At the r²SCAN+rVV10 level, Na2Pt(OH)6 (P-3) shows an E$_{f}$ of -1.22 eV atom⁻¹.

According to DFT-PBEsol, RbSnH (Ama2) has an E$_{f}$ of -0.20 eV atom⁻¹.

According to CCSD(T) embedded in RPA+, O hopping between interstitial positions in 4H-silicon carbide (neutral) (remark: The program warned of gap_may_close; this method missed its lab check) has a migration energy barrier E$_{m}$ within the (0 0 1) plane of 2.91 eV.

According to DFT-PBEsol, Sr$_{2}$CaSnTeSe$_{3}$ (Pm) has a directionally averaged hole effective mass (harmonic mean) of 0.621 m_0, a shear modulus (VRH average) of 26.49 GPa, an isotropic Young's modulus in the Voigt–Reuss–Hill (VRH) scheme of 66.64 GPa, a maximum zone-centre phonon frequency ω$_{max}$ of the modelled cell of 207.0 cm^-1, a mixing enthalpy with respect to P2/m Sr$_{2}$CaSnTe$_{4}$ and P2/m Sr$_{2}$CaSnSe$_{4}$ of 19.28 meV atom⁻¹ and a Voigt-Reuss-Hill Poisson ratio ν$_{VRH}$ of 0.258.

At the DFT-r2SCAN level, SrAu2Zn4 (P42/mnm) shows an EFG tensor eigenvalue V$_{zz}$ for Sr of -2.51 ×10²¹ V/m², a strontium electric field gradient (EFG) asymmetry parameter of 0.53, a magnitude of C$_{Q}$(Sr) of 18.5 MHz, a highest ν$_{NQR}$(Sr) of 3.01 MHz, an EFG tensor eigenvalue V$_{zz}$ for Zn of 3.99 ×10²¹ V/m² and a zinc electric field gradient (EFG) asymmetry parameter of 0.21.

At the HSE06+BSE level, RbAlC2O6 (R-3) (on the lattice of KAlC2O6) shows an E$_{B}$ of the lowest-lying direct exciton of 2.809 eV, an energy of the lowest optically active exciton of 5.919 eV and a n(589 nm) with excitonic effects of 1.693.

At the r²SCAN+rVV10 level, the (001) facet of Ba$_{2}$SbTeSe$_{5}$ (Cmc2$_{1}$) (terminated by Se over Te) shows a workfunction of 5.08 eV.

According to r²SCAN+U+rVV10, Tl$_{2}$AgCrI$_{6}$ (R3) has an energy above the convex hull of 57 meV atom⁻¹, a theoretical density of 6.16 g cm⁻³ and a DFT+SOC formation energy of -0.482 eV atom⁻¹.